crystal  symmetry  case  theory  remark  result
C2 P1 S1 Zr4  P-6m2  -  r²SCAN  -  plasma frequency 3.70 eV; square root of the mean-square Fermi velocity 4.69 ×10⁵ m/s; interconnect figure of merit ρλ 17.9 ×10⁻¹⁶ Ω m²; lowest Drude plasma frequency 2.08 eV; largest principal value of ω_p 4.28 eV; ρλ along the most favorable axis 13.7 ×10⁻¹⁶ Ω m²
lanthanum indium oxide LaInO3  P63/mmc  -  r²SCAN  -  Fröhlich coupling constant α for electrons 1.92; electron polaron binding energy 106 meV; effective mass of the electron polaron 0.58 m_0; ⟨ħω_LO⟩ 54 meV
Ag4HfF10  I4/m  -  r²SCAN  -  Ag-4d N(E_F) per eV per Ag atom 0.98; Hf-5d N(E_F) per eV per Hf atom 0.026; F-2p N(E_F) per eV per F atom 0.17
F1 La1 Te1  P63/mmc  -  r²SCAN  -  basal-plane hole effective mass 0.86 m_0; hole eff. mass (c direction) 1.1 m_0
Ge2 K6 O7  P21/c  -  r²SCAN  -  average volume of potassium atoms by Bader partitioning 20.3 Å³; average volume of germanium atoms by Bader partitioning 8.2 Å³; average volume of oxygen atoms by Bader partitioning 18.8 Å³
calcium zinc oxide Ca3ZnO4  P4/mmm  -  r²SCAN  -  electron density-of-states effective mass 0.42 m_0; CB effective density of states at 300 K 6.8e+18 per cm³; E_CB2 − E_CB1 1.13 eV; m_h 1.5 m_0; density of states effective mass of holes 6.6 m_0; effective density of states for holes at T = 300 K 4.3e+20 per cm³
ScZr3Sb2  I4mm  -  r²SCAN  -  average volume of scandium atoms by Bader partitioning 12.9 Å³; average volume of zirconium atoms by Bader partitioning 18.8 Å³; average volume of antimony atoms by Bader partitioning 33.8 Å³
copper platinum silicide Cu2PtSi  Imm2  -  HSE  -  calculated energy band gap 0.0 eV
intermetallic MgMn2Au3  P4/mmm  -  HISS  not the ground state  softest optical mode frequency at q = 0 (negative if unstable) 61.26 cm-1
Br3 I2 In4 Tl1  C2/m  -  r2SCAN+SOC  doubtful: it includes the strain energy of another functional's geometry  Tl5Br3I2–In5Br3I2 mixing energy (C2/m endmembers as reference) -1.375 meV/atom
aluminum tin sulfide Al4SnS7  Pmn21  at 300 K  r²SCAN  -  median mean free path of heat-carrying phonons 97 nm; thermal-conductivity-weighted median phonon group velocity 2.2 km/s; median heat-carrier lifetime 38 ps
potassium thallium manganese oxide K3Tl3MnO8  R-3m  -  r2SCAN shifted to the HSE06 gap  -  calculated onset energy in excess of the band gap E_g 0.71 eV; threshold energy for direct absorption of 10 per micrometer 3.53 eV; coefficient of direct absorption for 589 nm light 0.00 per μm; theoretical maximum power conversion efficiency of a 0.5 μm thick solar cell from direct absorption 4.8 %